Computed values

| formula | space group | observed | theory | result |
|---|---|---|---|---|
| Tl2IBr3 | Ibam | - | r²SCAN+rVV10 shifted to the HSE06 gap | refractive index at 589 nm (along a) 2.05; refractive index at 589 nm (along b) 3.14; refractive index at 589 nm (along c) 2.10 |
| Co3Mn3Sn2O16 | Cm | - | r²SCAN+U shifted to the HSE06 gap | refractive index at 589 nm (at 15° from c) 2.50; refractive index at 589 nm (at 16° from a) 2.81; refractive index at 589 nm (along b) 2.81 |
| LiPtH2F8 | P-1 | - | r²SCAN+rVV10 shifted to the HSE06 gap | refractive index at 589 nm (at 8° from b) 0.05; refractive index at 589 nm (at 11° from a) 1.39; refractive index at 589 nm (nearly perpendicular to the ab plane) 1.65 |
| Ba2GeO4 | Pna2_1 | Ba2GeO4 (orthorhombic, Pnma): refractive index = 1.87 (at 589 nm, greatest principal value), refractive index = 1.83 (at 589 nm, least principal value) | r²SCAN shifted to the HSE06 gap | refractive index at 589 nm (along a) 1.88; refractive index at 589 nm (along b) 1.84; refractive index at 589 nm (along c) 1.84 |
| BaMg3(P2O7)2 | P2_1/c | - | r²SCAN shifted to the HSE06 gap | refractive index at 589 nm (at 42° from a) 1.62; refractive index at 589 nm (along b) 1.62; refractive index at 589 nm (at 19° from c) 1.64 |
| C12H11NO7 | P-1 | - | r²SCAN+rVV10 shifted to the HSE06 gap | refractive index at 589 nm (at 29° from a) 1.56; refractive index at 589 nm (at 45° from c) 1.82; refractive index at 589 nm (at 47° from c) 1.93 |
| CuCrSe2 | R3m | - | r²SCAN shifted to the HSE06 gap | refractive index at 589 nm (across c) 4.16; refractive index at 589 nm (along c) 3.87 |
| MnTcO4Cl | C2/m | - | r²SCAN+U shifted to the HSE06 gap | refractive index at 589 nm (nearly perpendicular to the ac plane) 2.17; refractive index at 589 nm (at 29° from a) 2.18; refractive index at 589 nm (at 59° from c) 2.23 |